Crystal & Space group & Case & Functional & Remark & Total energy relative to the ferromagnetically initialized calculation [meV per Mn atom] \\
\hline
Au$_2$Ag$_4$Pd$_3$Mn$_2$ & No. 12 & without spin polarization & SCAN+rVV10 & doubtful: it includes the strain energy of another functional's geometry & 3190 \\